Calculations on Li2ZnSiS2Te2 (No. 5) with r2SCAN+SOC yield a cell volume of 374.8 Å³, a number of atoms in the cell of 16 and a volume per atom of 23.43 Å³.
With optPBE-vdW, we obtain for CoB (No. 62) a unit cell volume of 62.62 Å³ and a number of formula units Z of 4.
With DFT (PBEsol), we obtain for TiZn5 (Cmmm) a volume of the conventional unit cell (12 atoms) of 170.3 Å³.
Calculations on PdNiIn2Bi (No. 156) with DFT (PBEsol) yield a cell volume V of 101.1 Å³, a number of atoms in the cell of 5 and a volume per atom of 20.22 Å³.